Computed values

r2SCAN+rVV10 predicts that SiBiP in Cc has an elastic stiffness constant C11 of 44.1 GPa, an elastic stiffness constant C12 of 8.7 GPa, an elastic stiffness constant C13 of 25.4 GPa, an elastic stiffness constant C22 of 147 GPa, an elastic stiffness constant C23 of 39.5 GPa and an elastic stiffness constant C33 of 105 GPa.
r2SCAN predicts that Mg₃Pt₂Si₄ in C2/m has an elastic stiffness constant C46 of -19.2 GPa.
r2SCAN gives Ca₃Zn₂Sn in Cmmm an elastic stiffness constant C44 of 36.9 GPa, an elastic stiffness constant C55 of 38.3 GPa and an elastic stiffness constant C66 of 7.0 GPa.
r2SCAN gives SrCu₃S₃ in R3̄ an elastic stiffness constant C15 of -8.5 GPa.
r2SCAN predicts that CoCr₂Se₃S in Cm has an elastic stiffness constant C11 of 105 GPa, an elastic stiffness constant C12 of 27.0 GPa, an elastic stiffness constant C13 of 39.5 GPa, an elastic stiffness constant C22 of 145 GPa, an elastic stiffness constant C23 of 53.7 GPa and an elastic stiffness constant C33 of 130 GPa.
r2SCAN gives YSc₂O₄ in Cmcm an elastic stiffness constant C11 of 345 GPa, an elastic stiffness constant C12 of 120 GPa, an elastic stiffness constant C13 of 105 GPa, an elastic stiffness constant C22 of 307 GPa, an elastic stiffness constant C23 of 126 GPa and an elastic stiffness constant C33 of 301 GPa.
r2SCAN+rVV10 predicts that Ag₂ScAlTe₄ in I4̄ has an elastic stiffness constant C11 of 54.4 GPa, an elastic stiffness constant C12 of 41.7 GPa, an elastic stiffness constant C13 of 42.9 GPa, an elastic stiffness constant C33 of 58.9 GPa, an elastic stiffness constant C44 of 12.2 GPa and an elastic stiffness constant C66 of 15.0 GPa.
r2SCAN gives Er₂Zn(SO₄)₂(TeO₃)₂ in P1̄ an elastic stiffness constant C24 of 0.4 GPa, an elastic stiffness constant C25 of -9.5 GPa, an elastic stiffness constant C26 of -3.2 GPa, an elastic stiffness constant C34 of 7.8 GPa, an elastic stiffness constant C35 of -0.9 GPa and an elastic stiffness constant C36 of 11.3 GPa.